trigonal Cr2MoSe4Te2 (P3m1) by rVV10 (remark: not the ground state; doubtful) → unit cell volume 201.7 Å³, number of atoms in the cell 9
rhombohedral Bi2AlRuO6 (R-3) by DFT (PBEsol) → volume of the conventional unit cell (hexagonal axes, 30 atoms) 344.2 Å³
1T-palladium diselenide (P-3m1) by DFT (PBEsol) → unit-cell volume (Z = 1) 57.51 Å³
trigonal NiCuSb2 (P-3m1) by DFT-LDA → unit cell volume 69.50 Å³, number of formula units Z 1, volume per atom 17.38 Å³
monoclinic La4Y2Si3Se3 (C2/m) by PET-OMat-S (machine-learned potential) → cell volume V 673.0 Å³, number of atoms in the cell 24
lithium niobate-type magnesium titanium trioxide by r2SCAN meta-GGA → unit cell volume (hexagonal axes) 305.8 Å³, number of formula units Z 6
monoclinic In10GaGe (C2) by PET-OMAD-S (machine-learned potential) → unit-cell volume (24 atoms) 586.3 Å³
Li2ZnGeS2Se2 (C2) by DFT-LDA → unit-cell volume 323.3 Å³, number of atoms in the cell 16, volume per atom 20.20 Å³